Fe4CoAl2 (R-3m) / phonons alone in PBEsol, with the spins held in order, at 300 K / electron mean free path due to electron-phonon scattering at 300 K 5.4 nm / resistivity due to electron-phonon scattering at 300 K 31.14 micro-ohm cm